Q: What does DFT-r2SCAN give for Pt2IrBa6 [R-3]?
A: The energy above hull is 60 meV/atom, the cohesive energy is 3.92 eV/atom, the states at Fermi level is 0.69 per eV per atom, the unenhanced Sommerfeld coefficient is 14.67 mJ/(mol K²), the density is 5.83 g/cm³ and the formation energy with spin-orbit coupling is -0.460 eV/atom.

Q: What does DFT-r2SCAN give for CaGa4 [C2/m]?
A: The energy above hull is 0.0 meV/atom, the cohesive energy is 3.11 eV/atom, the states at Fermi level is 0.15 per eV per atom, the unenhanced Sommerfeld coefficient is 1.80 mJ/(mol K²) and the density is 5.34 g/cm³.

Task: estimate the DFT-r2SCAN result for ZnPdY2 [P21/m].
Answer: energy above hull 18 meV/atom, cohesive energy 4.09 eV/atom, states at Fermi level 0.77 per eV per atom, unenhanced Sommerfeld coefficient 7.28 mJ/(mol K²) and density 6.36 g/cm³

Q: What does r2SCAN+rVV10 give for BiSb9 [Cm]?
A: The energy above hull is 3 meV/atom, the cohesive energy is 2.77 eV/atom, the states at Fermi level is 0.04 per eV per atom, the unenhanced Sommerfeld coefficient is 0.9 mJ/(mol K²), the density is 6.93 g/cm³ and the formation energy with spin-orbit coupling is 0.006 eV/atom.